Calculations on Cs2AuF (R-3m) with HSE06 yield a cell volume (hexagonal axes) of 449.0 Å³ and a number of atoms in the cell of 12.

With PBE, we obtain for Mg7MnAs4 (P-42m) a unit cell volume (12 atoms) of 278.0 Å³.

Calculations on Ta5Mo (Cmmm) with N12 yield a unit cell volume (12 atoms) of 207.0 Å³ and a volume per atom of 17.25 Å³.

With r2SCAN+rVV10, we obtain for Cu3Nb2S8 (P-3m1) a cell volume of 279.9 Å³ and a number of formula units Z of 1.

With SevenNet-0 (machine-learned potential), we obtain for InAgHf2O6 (I-42m) a unit cell volume of 259.3 Å³, a number of atoms in the cell of 20 and a volume per atom of 12.97 Å³.

With PBE, we obtain for CsBeF3 (Pnma) a unit cell volume of 393.0 Å³ and a number of atoms in the cell of 20.

With r²SCAN, we obtain for Ta5Ir4Pd (P4/mmm) a cell volume V (Z = 2) of 317.2 Å³.

With LDA, we obtain for TaAs (I4_1md) a unit cell volume (Z = 4) of 133.8 Å³.

Calculations on Na3NdBi (P4/nmm) with BEEF-vdW yield a volume of the conventional unit cell (Z = 2) of 400.5 Å³ and a volume per atom of 40.05 Å³.

With r²SCAN, we obtain for K2NaLaF6 (P2_1/c) a unit-cell volume of 351.8 Å³ and a number of formula units Z of 2.

With r2SCAN+rVV10, we obtain for Hf3Zr3CoTe2 (P-62m) a cell volume V (Z = 1) of 184.6 Å³.

With PBE, we obtain for Ba2PdO2F2 (I4/mmm) a cell volume of 248.8 Å³ and a number of atoms in the cell of 14.

Calculations on PtAuAg2 (R3m) with HSEsol yield a cell volume (hexagonal axes) of 193.6 Å³, a number of formula units Z of 3 and a volume per atom of 16.14 Å³.

Calculations on LiCu2CoF7 (C2/c) with PBE+U yield a volume of the conventional unit cell of 534.6 Å³, a number of formula units Z of 4 and a volume per atom of 12.15 Å³.

Calculations on V3CrMo (Cmcm) with r2SCAN-L yield a cell volume of 267.3 Å³ and a number of formula units Z of 4.

With PET-OMat-S (machine-learned potential), we obtain for ZrTa2C3 (C2/c) a volume of the unit cell of 281.8 Å³ and a number of formula units Z of 4.

Calculations on VNbGe4 (C2/m) with r2SCAN+SOC yield a unit cell volume (Z = 2) of 184.9 Å³.

Calculations on NaAcPH (P4/nmm) with HSE06 yield a volume of the conventional unit cell of 166.0 Å³ and a number of atoms in the cell of 8.

With vdW-DF3-opt2, we obtain for Ge2As2Te5 (P-3m1) a cell volume V of 246.9 Å³ and a number of atoms in the cell of 9.

Calculations on PbSnTe2 (R3m) with LDA yield a conventional cell volume (hexagonal axes, Z = 3) of 389.4 Å³ and a volume per atom of 32.45 Å³.

With Stillinger-Weber (force field), we obtain for Cd5Zn3S7Te (Cm) a unit cell volume of 764.6 Å³ and a number of formula units Z of 2.

With PBE, we obtain for Ga4As3P (P-43m) a unit cell volume (8 atoms) of 186.2 Å³.

Calculations on CoGa2Al6 (Immm) with r²SCAN yield a unit cell volume of 305.1 Å³ and a number of atoms in the cell of 18.

Calculations on CaPdO3 (P6_3mc) with PET-OMAD-S (machine-learned potential) yield a unit cell volume of 131.8 Å³ and a number of formula units Z of 2.